lead americium iodide PbAm3I8 (P3m1, #156); r2SCAN+rVV10; dNN(Am–I) 3.22 Å; dNN(Pb–I) 3.24 Å
Pt-Ni-Sn compound Pt2NiSn (I4/mmm, #139); DFT (r2SCAN); dNN(Pt–Ni) 2.75 Å; dNN(Pt–Sn) 2.75 Å
Y-Ir-Ga compound Y3Ir7Ga2 (R-3m, #166); DFT (r2SCAN); dNN(Ir–Ga) 2.52 Å; Ir–Ir nearest-neighbor distance 2.61 Å; dNN(Y–Ir) 3.08 Å; dNN(Y–Ga) 3.14 Å
rubidium cadmium iron bromide RbCdFeBr5 (C2/c, #15); r2SCAN+U+rVV10; dNN(Fe–Br) 2.46 Å; dNN(Cd–Br) 2.64 Å; dNN(Rb–Br) 3.34 Å
ZnTiSb(PO4)3 (R3c); DFT (r2SCAN); dNN(P–O) 1.50 Å; dNN(Ti–O) 1.90 Å; dNN(Zn–O) 2.11 Å; dNN(Sb–O) 2.14 Å
MnFe2Pt9 (P4/mmm); DFT (r2SCAN); dNN(Fe–Pt) 2.72 Å; Pt–Pt nearest-neighbor distance 2.74 Å; dNN(Mn–Pt) 2.75 Å
NbIBrCl2 (Immm, #71); r2SCAN+rVV10; dNN(Nb–Cl) 2.32 Å; dNN(Nb–Br) 2.57 Å; dNN(Nb–I) 2.90 Å
Hf-Fe-Al compound Hf2FeAl3 (R-3m, #166); DFT (r2SCAN); dNN(Fe–Al) 2.58 Å; dNN(Hf–Al) 3.00 Å
Pd4PtBi2 (C2/m); DFT (r2SCAN); dNN(Pd–Bi) 2.77 Å; Pd–Pd nearest-neighbor distance 2.80 Å; dNN(Pt–Bi) 2.88 Å
Zr-Ag compound Zr3Ag5 (P4/mmm, #123); DFT (r2SCAN); Ag–Ag nearest-neighbor distance 2.83 Å; dNN(Zr–Ag) 2.97 Å; Zr–Zr nearest-neighbor distance 3.12 Å
sodium neptunium tin telluride Na3NpSn2Te6 (C2/m, #12); r2SCAN+rVV10; dNN(Np–Te) 3.05 Å; dNN(Sn–Te) 3.11 Å; dNN(Na–Te) 3.21 Å
Fe-Zn-Al compound Fe6ZnAl (Amm2, #38); DFT (r2SCAN); Fe–Fe nearest-neighbor distance 2.47 Å; dNN(Fe–Al) 2.50 Å; dNN(Fe–Zn) 2.50 Å
vanadium copper antimonide V2CuSb3 (P-4m2, #115); DFT (r2SCAN); dNN(Cu–Sb) 2.62 Å; dNN(V–Sb) 2.79 Å
matlockite-type lead bromofluoride; DFT (r2SCAN); dNN(Pb–F) 2.55 Å; dNN(Pb–Br) 3.20 Å
rubidium mercury chromium fluoride RbHgCrF6 (P312, #149); r2SCAN+U; dNN(Cr–F) 1.92 Å; dNN(Hg–F) 2.31 Å; dNN(Rb–F) 2.82 Å
Y-Pt-Ga compound Y4Pt3Ga16 (P4/mmm, #123); DFT (r2SCAN); dNN(Pt–Ga) 2.54 Å; Ga–Ga nearest-neighbor distance 2.57 Å; dNN(Y–Ga) 2.98 Å
barium cobalt uranium oxide Ba2CoUO6 (Fm-3m, #225); r2SCAN+U; dNN(U–O) 2.08 Å; dNN(Co–O) 2.12 Å; dNN(Ba–O) 2.97 Å
PdPtGe2 (P-3m1); DFT (r2SCAN); dNN(Pt–Ge) 2.57 Å; dNN(Pd–Ge) 2.60 Å
Zr-Al compound Zr2Al3 (Fdd2, #43); DFT (r2SCAN); Al–Al nearest-neighbor distance 2.64 Å; dNN(Zr–Al) 2.88 Å
Y-Co-Rh-Ga compound Y2CoRhGa4 (Amm2, #38); DFT (r2SCAN); dNN(Co–Ga) 2.48 Å; Ga–Ga nearest-neighbor distance 2.52 Å; dNN(Rh–Ga) 2.57 Å; dNN(Y–Rh) 2.84 Å; dNN(Y–Co) 2.90 Å
barium plutonium oxide BaPuO2 (R-3m, #166); r2SCAN+U; dNN(Pu–O) 2.43 Å; dNN(Ba–O) 2.84 Å
Fe-Co compound FeCo3 (Imma, #74); DFT (r2SCAN); Co–Co nearest-neighbor distance 2.39 Å; dNN(Fe–Co) 2.42 Å
Rb-Ag-Au-Bi compound Rb4AgAuBi2 (C2/m, #12); r2SCAN+rVV10; dNN(Au–Bi) 2.75 Å; dNN(Ag–Bi) 2.76 Å; dNN(Rb–Au) 3.71 Å
Y-Hf-Ru compound YHfRu2 (P4/mmm, #123); DFT (r2SCAN); dNN(Hf–Ru) 2.79 Å; dNN(Y–Ru) 2.95 Å
Rb2(N3)Br (P4/mbm, #127); r2SCAN+rVV10; N–N nearest-neighbor distance 1.18 Å; dNN(Rb–N) 3.03 Å; dNN(Rb–Br) 3.56 Å
La-Pd-In compound La12Pd5In (Immm, #71); DFT (r2SCAN); dNN(La–Pd) 2.86 Å; dNN(La–In) 3.55 Å
Ca2PaRh2 (C2/c); DFT (r2SCAN); dNN(Pa–Rh) 2.47 Å; dNN(Ca–Rh) 3.07 Å
sodium cobalt indium oxide Na3CoIn3O8 (R-3m, #166); r2SCAN+U; dNN(Co–O) 1.93 Å; dNN(In–O) 2.16 Å; dNN(Na–O) 2.39 Å
C20H28Ag2N4O10S2 (P-1, #2); r2SCAN+rVV10; dNN(O–H) 0.97 Å; dNN(C–H) 1.08 Å; dNN(O–N) 1.23 Å; dNN(C–N) 1.34 Å; C–C nearest-neighbor distance 1.39 Å; dNN(C–S) 1.81 Å
LuPoBr (Pmmn); r2SCAN+rVV10; dNN(Lu–Br) 2.76 Å; dNN(Lu–Po) 3.06 Å
La-Fe-Ga compound LaFeGa2 (Cmmm, #65); DFT (r2SCAN); Fe–Fe nearest-neighbor distance 2.45 Å; dNN(Fe–Ga) 2.48 Å; dNN(La–Ga) 3.30 Å
C8H6AgF6N4P (Fdd2); r2SCAN+rVV10; dNN(C–H) 1.08 Å; dNN(C–N) 1.33 Å; C–C nearest-neighbor distance 1.39 Å; dNN(P–F) 1.61 Å; dNN(Ag–N) 2.24 Å